DFT results

r2SCAN run on SrPt2Sb2 [C2/m] finished: energy above the convex hull = 54 meV atom⁻¹, cohesion energy = 4.44 eV/atom, density of states at the Fermi energy = 0.40 per eV per atom, bare linear specific-heat coefficient γ_b = 4.70 mJ/(mol K²), mass per unit volume = 9.96 g/cc, DFT+SOC formation energy = -0.759 eV/atom [measured: SrPt2Sb2 (possible derivative of CaBe2Ge2 type, structure unresolved): Sommerfeld coefficient = 9.2 mJ/(mol K²) (polycrystal, specific heat)]
r2SCAN run on V4FeGaC2 (vanadium iron gallium carbide) [#187] finished: energy above the convex hull = 86 meV atom⁻¹, cohesion energy = 5.60 eV/atom, density of states at the Fermi energy = 0.47 per eV per atom, bare linear specific-heat coefficient γ_b = 8.80 mJ/(mol K²), mass per unit volume = 6.38 g/cc
r2SCAN run on MnPd3Sb (manganese palladium antimonide) [#123] finished: energy above the convex hull = 88 meV atom⁻¹, cohesion energy = 4.01 eV/atom, density of states at the Fermi energy = 0.63 per eV per atom, bare linear specific-heat coefficient γ_b = 7.50 mJ/(mol K²), mass per unit volume = 9.90 g/cc, DFT+SOC formation energy = -0.392 eV/atom
r2SCAN run on Fe5Ge (iron germanide) [#65] finished: energy above the convex hull = 30 meV atom⁻¹, cohesion energy = 4.57 eV/atom, density of states at the Fermi energy = 0.54 per eV per atom, bare linear specific-heat coefficient γ_b = 7.68 mJ/(mol K²), mass per unit volume = 8.05 g/cc